PET-OMat-S (machine-learned potential) predicts that AlHf4C2Te (P-6m2) has a ΔH_f of -0.77 eV per atom. r2SCAN+U gives a Mg interstitial (Mg_i) in UNiBa2O6 (Fm-3m) a relaxation volume of one Mg interstitial of 22.4 Å³ and a M_tot(host cell + one Mg atom) − M_tot(host cell) of 0.00 μB. r2SCAN shifted to the HSE06 gap gives GaCu2LaCa2O7 (P1) a n(589 nm, E ⊥ ab) of 1.98, a refractive index for 589 nm light polarised at an angle of 8° to the a-axis of 2.43 and a principal refractive index at 589 nm (7° from b) of 2.47. DFT (r2SCAN) predicts that HoMnGe (Pnma) has a CIELAB lightness of 72, an a* coordinate in CIELAB color space of -2, a CIE b* of -3 and a colour coordinate C* (CIELAB) of 3. DFT (PBEsol) gives CsRbPdH2 (Cmcm) a ΔH_f of -0.23 eV per atom. WC gives AlB2-type titanium diboride (P6/mmm) (+3.38% [1-100]/[11-20] shear strain) a near-Fermi-level density of states (DOS, window half-width ≈ 0.2 eV) of 0.132 states/eV per atom. DFT (r2SCAN) predicts that sodium cyanide phase III has an average on-site force constant of Na of 38 N/m, an average on-site force constant of C of 608 N/m and an average on-site force constant of N of 609 N/m. HISS predicts that Zr3Ti2Sb3 (P63/mcm) has a near-Fermi-level density of states (DOS, window half-width ≈ 0.4 eV) of 0.605 states/eV per atom.